When Pm-3m BaSnO3(110) on P42/mnm TiO2(110), fit 2 is calculated with r2SCAN+rVV10 with HSE06 band edges, the VBO (BaSnO$_{3}$ relative to TiO$_{2}$) is -1.09 eV and the CBO (BaSnO$_{3}$ relative to TiO$_{2}$) is -1.88 eV.
We ran G₀W₀@r2SCAN on monoclinic Ge$_{2}$O$_{6}$Sn (C2/c) and found that its G₀W₀ onset energy for fast impact ionization by hot electrons is 14.05 eV, its theoretical G₀W₀ bandgap E$_{g}$ entering the impact ionisation rates is 5.15 eV, its G0W0 onset of fast hole-initiated impact ionisation is 16.8 eV and its electron lifetime τ(E$_{c}$ + 15 eV) from G_0W_0 is 5.40 fs.